Calculated properties

Th3Al2 (space group P4/mbm) | DFT-r2SCAN | magnetic moment: 0.0 μB per atom
C4O6 (space group P2_1/c), 4 GPa | HSE06+D3(BJ) | calculated smallest direct gap: 5.354 eV
AsBi3S3 (space group P2_1/m) | HSE06+SOC | undoped conductivity over relaxation time (300 K): 0.73 ×10¹⁸ per Ω m s | undoped conductivity over relaxation time (600 K): 3.0 ×10¹⁸ per Ω m s | undoped conductivity over relaxation time (900 K): 6.2 ×10¹⁸ per Ω m s
Br3HI4K8 (space group R-3m) | r2SCAN+rVV10 | electrons per atom (filled shells, K 3p): 6.0 | band centre from the valence band top (filled shells, K 3p): -13.08 eV | electrons per atom (filled shells, H 1s): 1.6 | band centre from the valence band top (filled shells, H 1s): -0.03 eV | electrons per atom (filled shells, I 5p): 5.7 | band centre from the valence band top (filled shells, I 5p): -1.39 eV
Al2S4Sr (space group I422) | DFT-r2SCAN | distance to the next valence band: 0.20 eV
NbSe8Ti3 (space group P-3m1) | rev-vdW-DF2 | density of states within about 0.4 eV of the Fermi level: 0.440 states/eV per atom
S2SeTe3Zn6 (space group P3m1) | PET-OMat-S (machine-learned potential) (remark: without LO-TO splitting) | highest zone-center phonon: 303 cm⁻¹
Na2O7SrV2 (space group R32) | r2SCAN shifted to the HSE06 gap | onset of direct absorption at 1 per μm: 5.19 eV | calculated onset above band gap: 0.02 eV | onset of direct absorption at 10 per μm: 5.19 eV | direct absorption at 589 nm: 0.00 per μm | efficiency of an ideal solar cell 0.5 μm thick by direct absorption: 0.0 %
MgO8Ru2 (space group P1) | r2SCAN+rVV10 | elastic constant (C44): 8.5 GPa | elastic constant (C55): 10.7 GPa | elastic constant (C66): 5.7 GPa | elastic constant (C14): -0.1 GPa | elastic constant (C15): -1.0 GPa | elastic constant (C16): -2.1 GPa
BaPbS2 (space group P2_1/c) | a search for surface states (r2SCAN+rVV10) | calculated reach of empty surface states into the gap: 0.00 eV | calculated reach of filled surface states into the gap: 0.00 eV | calculated part of the gap that surface states fill: 0.00 eV
BCNiY (space group P4/nmm) | DFT-r2SCAN | elastic constant (C11): 298 GPa | elastic constant (C12): 103 GPa | elastic constant (C13): 109 GPa | elastic constant (C33): 287 GPa | elastic constant (C44): 78.6 GPa | elastic constant (C66): 136 GPa
MgZn7Se8 (space group F-43m) | DFT-r2SCAN | elastic constant (C11): 85.8 GPa | elastic constant (C12): 51.7 GPa | elastic constant (C44): 38.2 GPa
PtSe4Sn (space group P2/m), electron carriers | r2SCAN+SOC (remark: The undoped crystal's own electrons and holes change the coefficient by 10 μV/K or more up to 10¹⁸ per cm³ at 600 K and up to 10¹⁹ at 900 K, and the second set's often at heavier doping and lower temperature too. Those values hang on the gap, and on giving electrons and holes the same relaxation time. r2SCAN usually makes a gap too narrow. HSE06 gives these bands a gap of 0.86 eV) | Seebeck coefficient at 300 K (doping 1e+18 per cm³): -611 μV/K | Seebeck coefficient at 300 K (doping 1e+19 per cm³): -414 μV/K | Seebeck coefficient at 300 K (doping 1e+20 per cm³): -226 μV/K | Seebeck coefficient at 300 K (doping 1e+21 per cm³): -76 μV/K
Al2In4P3Sb3 (space group P3m1), -0.8% axial strain in the [11-20] direction | DFT-r2SCAN | lowest optical phonon at the zone centre (negative if imaginary): 27.59 cm⁻¹
F7GePu (space group P2_1) | r2SCAN+U | nearest neighbours (Ge–F): 1.79 Å | nearest neighbours (Pu–F): 2.28 Å
B6HfO18Sr7 (space group R-3), (11-20) slab, outermost layer O, subsurface a half-occupied layer of Sr and Sr, from the bulk band edges | DFT-HSE06 | surface ionization energy: 5.2 eV
HfIr5Sn4 (space group P4/mmm) | PET-OMat-S (machine-learned potential) | formation energy: -0.2 eV per atom
BaIrO3 (space group P6_3mc) | DFT-r2SCAN | calculated band gap with spin-orbit coupling: 0.00 eV; vs experiment: BaIrO3 (9R, C2/m): optical gap 0.15 eV (single crystal, approximate, gap opening below the 180 K magnetic transition)
BrO4Rb (space group Pnma) | DFT-r2SCAN | elastic constant (C44): 4.9 GPa | elastic constant (C55): 9.7 GPa | elastic constant (C66): 9.8 GPa
ordered CdSe0.6Te0.4 (space group R3m), -1.5% axial strain in the [0001] direction | MACE-MPA-0 (machine-learned potential) | volume: 33 Å³ per atom
CoTa (space group R-3m) | DFT-r2SCAN | formation energy: -0.1 eV per atom
NbNi14Si (space group P4/mmm) | DFT-r2SCAN | electrons per atom (filled shells, Nb 4d): 4.4 | band centre from the Fermi level (filled shells, Nb 4d): -3.58 eV | electrons per atom (filled shells, Ni 3d): 8.8 | band centre from the Fermi level (filled shells, Ni 3d): -2.23 eV | electrons per atom (filled shells, Si 3p): 3.1 | band centre from the Fermi level (filled shells, Si 3p): -5.04 eV
AlBaHSi (space group P3m1) | DFT-r2SCAN | hole mass (in the ab plane): 0.67 m_e | hole mass (along c): 1.4 m_e
ordered AlP0.5As0.25Sb0.25 (space group P-4m2) | DFT-HSE06 | calculated band gap: 1.4 eV